Calculated properties

* orthorhombic FeOF (space group Pmc2<sub>1</sub>): r2SCAN+U electron effective mass m* 23.00 m_e
* Rb4MgCl6 (space group R-3c): r2SCAN+rVV10 electron effective mass m* 0.45 m_e
* tetragonal K<sub>2</sub>TeCl<sub>4</sub>Br<sub>2</sub> (space group I4/mmm): PBEsol electron effective mass m* 0.45 m_e
* K2Na2HfTe4 (space group C222): HISS (remark: doubtful) electron effective mass m* 1.02 m_e
* monoclinic HgMg<sub>5</sub>O<sub>6</sub> (space group P2/m): mTASK electron effective mass m* 0.43 m_e
* monoclinic RuCs<sub>4</sub>O<sub>4</sub> (space group C2/m): r2SCAN+rVV10 electron effective mass m* 13.00 m_e
* tetragonal LaAcAs2O8 (space group I-4m2): r2SCAN electron effective mass m* 0.53 m_e
* triclinic C<sub>40</sub>H<sub>28</sub>MnN<sub>2</sub>O<sub>6</sub> (space group P-1): r2SCAN+rVV10 electron effective mass m* 2.40 m_e